r2SCAN with HSE06 band edges run on a-HfSiO₄/largely disordered TlW interface, interfacial oxygen 2 nm⁻² (remark: a learned potential made the glass; doubtful) finished: hole barrier = 4.243 eV
DFT (r2SCAN) run on Ba3Bi(BO3)3 in R-3 finished: rms displacement at 298 K (O, c) = 0.111 Å, rms displacement at 298 K (O, perpendicular to c) = 0.128 Å
PBEsol+DMFT run on Sr₂MnZnO₂Se₂ in Cm, monoclinic, on the lattice of Sr2MnZnO2S2 finished: largest lasting moment of a d shell in the paramagnet = 4.744 μB, largest instantaneous moment of a d shell = 4.771 μB
r2SCAN+rVV10 run on PuICl₂ in Cmcm, orthorhombic finished: energy above hull = 12 meV/atom, cohesive energy = 4.08 eV/atom, density = 6.75 g/cm³, formation energy with spin-orbit coupling = -2.093 eV/atom